Simulation summary

TiPtGa in P63/mmc, No. 194 by r²SCAN -> cell volume V (Z = 2) 91.68 Å³